Calculated properties

Calculations on DySI [Pmmn, orthorhombic] (300 K) with r²SCAN+rVV10 yield a median speed (heat carriers along the worst direction) of 0.81 km/s and a median lifetime (heat carriers along the worst direction) of 13 ps.
With r²SCAN+rVV10, we obtain for ordered GeTe0.5Se0.5 [Pm, monoclinic] (300 K) a median speed (heat carriers along the worst direction) of 0.94 km/s and a median lifetime (heat carriers along the worst direction) of 4.8 ps.
Calculations on CaAsP [Pm, monoclinic] (600 K) with r²SCAN yield a median speed (heat carriers along the best direction) of 2.2 km/s and a median lifetime (heat carriers along the best direction) of 2.5 ps.
With r²SCAN, we obtain for C2HN3 [Cmc2_1, orthorhombic] (300 K) a median speed (heat carriers) of 8.4 km/s.
With r²SCAN+rVV10, we obtain for CaSnS2 [P2_1/m, monoclinic] (300 K) a median speed (heat carriers along the worst direction) of 1.7 km/s and a median lifetime (heat carriers along the worst direction) of 10 ps.
With r²SCAN, we obtain for SrMn2As2 [I4/mmm, tetragonal] (300 K) a median speed (heat carriers along the worst direction) of 1.8 km/s and a median lifetime (heat carriers along the worst direction) of 9.9 ps.
Calculations on WMo3Te2Se6 [P-6m2, hexagonal] (600 K) with r²SCAN+rVV10 yield a median speed (heat carriers along the best direction) of 2.3 km/s and a median lifetime (heat carriers along the best direction) of 18 ps.
With r²SCAN, we obtain for Rb2Al2Sb2O7 [P-3m1, trigonal] (600 K) a median speed (heat carriers along the worst direction) of 1.7 km/s and a median lifetime (heat carriers along the worst direction) of 3.4 ps.
Calculations on Ba2MgP2 [Cmc21] (at 600 K) with r²SCAN+rVV10 yield a median speed (heat carriers along the worst direction) of 1.8 km/s and a median lifetime (heat carriers along the worst direction) of 9.8 ps.
Calculations on ScWN3 [P2_1/m, monoclinic] (300 K) with r²SCAN yield a median speed (heat carriers along the best direction) of 2.6 km/s and a median lifetime (heat carriers along the best direction) of 9.5 ps.
Calculations on LiBC (lithium borocarbide) [P6_3/mmc, hexagonal] (300 K) with r²SCAN yield a median speed (heat carriers along the best direction) of 8.7 km/s and a median lifetime (heat carriers along the best direction) of 6.4 ps.
With r²SCAN, we obtain for CsCr5Se8 [C2/m, monoclinic] (300 K) a median speed (heat carriers along the worst direction) of 1.5 km/s and a median lifetime (heat carriers along the worst direction) of 22 ps.
Calculations on BaMg2Sb2 [I4/mmm, tetragonal] (300 K) with r²SCAN+rVV10 yield a median speed (heat carriers along the worst direction) of 1.5 km/s and a median lifetime (heat carriers along the worst direction) of 11 ps.
Calculations on Sn2WO5 [P21/c] (at 300 K) with r²SCAN+rVV10 yield a median speed (heat carriers along the best direction) of 1.6 km/s and a median lifetime (heat carriers along the best direction) of 11 ps.
With r²SCAN+rVV10, we obtain for BiGeTe3 [P-31m, trigonal] (300 K) a median speed (heat carriers along the worst direction) of 0.77 km/s and a median lifetime (heat carriers along the worst direction) of 53 ps.